DFT results

r²SCAN predicts that a (100)-oriented surface of tetragonal Al$_{3}$AsSb$_{2}$ (I$\bar{4}$m2) (slab thickness = 8.5 Å) has a surface formation energy of 0.7 J/m².

r²SCAN predicts that the (010) surface of Ba(BrO3)2 (Fdd2) has a surface formation energy of 0.2 J/m².

r²SCAN gives a (101)-oriented surface of tetragonal SrIr$_{2}$Ge$_{2}$ (I4/mmm) (top layer a half-occupied layer of Sr, then Ir) a surface formation energy of 1.5 J/m².

r²SCAN gives the (20-1) surface of Sc2Fe (P-1) a surface formation energy of 1.3 J/m².

r²SCAN gives a (11$\bar{2}$1)-oriented surface of hexagonal Al$_{3}$BC$_{3}$ (P6$_{3}$cm) a surface formation energy of 1.9 J/m².

PBEsol gives a (100)-oriented surface of tetragonal CsNaSb (I4/mmm) (slab thickness = 8.2 Å) a surface formation energy of 0.3 J/m².

r²SCAN+rVV10 predicts that a (0001)-oriented surface of trigonal Ag$_{2}$Mg$_{7}$Cd$_{4}$I$_{18}$Br$_{6}$ (P312) has a surface formation energy of 0.1 J/m².

HISS+SOC predicts that the (110) surface of PdAu2Sn2Sb2 (C2/m) (11.9 Å film) (remark: doubtful: it includes the strain energy of another functional's geometry) has a surface formation energy of 0.7 J/m².